{"formula": "triclinic Gd6CoCl10 (gadolinium cobalt chloride)", "sg": "P-1, no. 2", "xc": "r2SCAN+rVV10 and HSE06", "frequency of the highest polar LO mode [cm-1]": 273}
{"formula": "cubic Pr3Sb5O12", "sg": "I-43m, no. 217", "xc": "DFT (r2SCAN)", "frequency of the highest polar LO mode [cm-1]": 692}
{"formula": "monoclinic GaAl2N3 (gallium aluminum nitride)", "sg": "Cc, no. 9", "xc": "DFT (r2SCAN)", "frequency of the highest polar LO mode [cm-1]": 866}
{"formula": "cubic strontium aluminum niobate", "sg": "Fm-3m, no. 225", "xc": "DFT (r2SCAN)", "frequency of the highest polar LO mode [cm-1]": 782}
{"formula": "O1-nickel dioxide", "xc": "r2SCAN+U and r2SCAN+U+rVV10", "frequency of the highest polar LO mode [cm-1]": 698}
{"formula": "orthorhombic chromium antimony trisulfide", "sg": "Pnma, no. 62", "xc": "r2SCAN+rVV10 and PBEsol+U", "frequency of the highest polar LO mode [cm-1]": 365}
{"formula": "KSb(PO4)2", "sg": "R-3", "xc": "DFT (r2SCAN)", "frequency of the highest polar LO mode [cm-1]": 1289}
{"formula": "NiAsO3", "sg": "P1", "xc": "r2SCAN+U and HSE06", "frequency of the highest polar LO mode [cm-1]": 918}
{"formula": "trigonal ZnCo2F6 (zinc cobalt fluoride)", "sg": "P-31m, no. 162", "xc": "r2SCAN+U and HSE06", "frequency of the highest polar LO mode [cm-1]": 516}
{"formula": "bavsiite (VBaSi2O7)", "xc": "r2SCAN+U and HSE06", "frequency of the highest polar LO mode [cm-1]": 1179}
{"formula": "vacancy-ordered double perovskite rubidium hexachloropalladate", "xc": "r2SCAN and r2SCAN+rVV10", "frequency of the highest polar LO mode [cm-1]": 352}
{"formula": "monoclinic YSbSe3", "sg": "P2_1/m, no. 11", "xc": "r2SCAN and r2SCAN+rVV10", "frequency of the highest polar LO mode [cm-1]": 230}
{"formula": "spinel cobalt manganite", "xc": "r2SCAN+U and HSE06", "frequency of the highest polar LO mode [cm-1]": 721}
{"formula": "rhombohedral Mg3Ni5O8 (magnesium nickel oxide)", "sg": "R-3m, no. 166", "xc": "r2SCAN+U and HSE06", "frequency of the highest polar LO mode [cm-1]": 647}
{"formula": "tetragonal Cu4TiSe4 (copper titanium selenide)", "sg": "I-42m, no. 121", "xc": "DFT (r2SCAN)", "frequency of the highest polar LO mode [cm-1]": 339}
{"formula": "scheelite-type sodium periodate", "sg": "I4_1/a, no. 88", "xc": "DFT (r2SCAN)", "frequency of the highest polar LO mode [cm-1]": 873}
{"formula": "monoclinic LaCuS2 (lanthanum copper sulfide)", "sg": "P2_1/c, no. 14", "xc": "DFT (r2SCAN)", "frequency of the highest polar LO mode [cm-1]": 311}
{"formula": "rhombohedral YScCr2O6 (yttrium scandium chromium oxide)", "sg": "R3, no. 146", "xc": "r2SCAN+U and HSE06", "frequency of the highest polar LO mode [cm-1]": 737}
{"formula": "SeO2", "sg": "P212121", "xc": "r2SCAN and r2SCAN+rVV10", "frequency of the highest polar LO mode [cm-1]": 975}
{"formula": "trigonal ZrSeS", "sg": "P3m1, no. 156", "xc": "r2SCAN and r2SCAN+rVV10", "frequency of the highest polar LO mode [cm-1]": 326}
{"formula": "monoclinic hafnium titanate", "sg": "P2/c, no. 13", "xc": "DFT (r2SCAN)", "frequency of the highest polar LO mode [cm-1]": 832}
{"formula": "orthorhombic gallium antimonate", "sg": "Cmmm, no. 65", "xc": "DFT (r2SCAN)", "frequency of the highest polar LO mode [cm-1]": 796}
{"formula": "monoclinic potassium fluoroselenite", "sg": "P2_1/m, no. 11", "xc": "DFT (r2SCAN)", "frequency of the highest polar LO mode [cm-1]": 926}
{"formula": "orthorhombic Ca2PdO4 (calcium palladium oxide)", "sg": "Pbam, no. 55", "xc": "DFT (r2SCAN)", "frequency of the highest polar LO mode [cm-1]": 625}
{"formula": "Fe2O(SO4)2", "sg": "C2/m", "xc": "r2SCAN+U and HSE06", "frequency of the highest polar LO mode [cm-1]": 1288}
{"formula": "tetragonal Cs3CdH5 (cesium cadmium hydride)", "sg": "I4/mcm, no. 140", "xc": "DFT (r2SCAN)", "frequency of the highest polar LO mode [cm-1]": 1364}